Simulation summary

Li₂CeNpSe₄ in P2/m was studied in r2SCAN, where its conventional cell volume equals 201.0 Å³, its number of atoms in the cell equals 8 and its volume per atom equals 25.12 Å³.

Zr₄N₂SbS in P-6m2 was studied in SevenNet-0 (machine-learned potential), where its conventional cell volume (Z = 1) equals 131.0 Å³.

antifluorite Li2Se in Fm-3m was studied in r2SCAN, where its conventional cell volume equals 214.3 Å³ and its number of formula units Z equals 4.

Within HSE06+D3, 1T-stannic selenide in P-3m1 is found to have a conventional cell volume (3 atoms) of 73.95 Å³ and a volume per atom of 24.65 Å³.

Be₃Cd₅S₈ in R3m was studied in PBEsol, where its conventional cell volume (hexagonal axes) equals 984.2 Å³ and its number of formula units Z equals 3.

In₃Sn in Pm-3m was studied in r2SCAN+rVV10, where its conventional cell volume (Z = 1) equals 103.9 Å³.

Within PBEsol, ZrSnO₄ in P2₁2₁2 is found to have a conventional cell volume (Z = 2) of 144.0 Å³.

Within optB88-vdW, MoAl₅ in P-62m is found to have a conventional cell volume of 94.75 Å³ and a number of atoms in the cell of 6.

GaSi₅ in Cmce was studied in r2SCAN, where its conventional cell volume (Z = 24) equals 2906 Å³.

C4H10Se in P21 was studied in rVV10, where its conventional cell volume (30 atoms) equals 277.5 Å³ and its volume per atom equals 9.249 Å³.

Ta₄Nb₄Ru in I4/mmm was studied in r2SCAN+rVV10, where its conventional cell volume equals 310.1 Å³, its number of formula units Z equals 2 and its volume per atom equals 17.23 Å³.

DyCoB₄ in Pbam was studied in PBE, where its conventional cell volume (24 atoms) equals 227.3 Å³ and its volume per atom equals 9.470 Å³.